DFT results

Calculations on La₅CO₄ (Immm, #71) with r²SCAN yield an E_above_hull of 25 meV/atom, a cohesion energy of 6.38 eV atom⁻¹, a density of states at the Fermi level of 0.34 per eV per atom, an unrenormalized Sommerfeld coefficient γ0 of 8.1 mJ/(mol K²) and a calculated density of 7.16 g/cc.
Calculations on Mo₃InO₉ (P6mm, #183) (uniaxial strain ∥ [0001]: +2.4%) with PBEsol+DMFT yield an electronic specific-heat coefficient γ of 35.24 mJ/(mol K²).